DFT results

When Ga₂O₃(100) (C2/m) deposited on InGaAs₂(001) (P4̄m2) [zincblende (100)] is calculated with r2SCAN+rVV10 with HSE06 band edges, the valence offset (film less substrate) is -3.60 eV and the conduction offset (film less substrate) is 0.00517 eV.

We ran r2SCAN+rVV10 with HSE06 band edges on F-43m InP(110) on I-42d CuGaTe2(110) and found that its valence offset (film less substrate) is -0.68 eV.

When Cmcm AgCuS(100) on C2/c LaNbO4(22-1) is calculated with r2SCAN+rVV10 with HSE06 band edges, the valence offset (film less substrate) is 2.51 eV and the conduction offset (film less substrate) is -1.62 eV.

We ran r2SCAN+rVV10 with HSE06 band edges on Ca₂Ta₂O₇(110) (Fd3̄m) deposited on BaSnO₃(110) (Pm3̄m) and found that its valence offset (film less substrate) is 1.54 eV and its conduction offset (film less substrate) is 2.67 eV.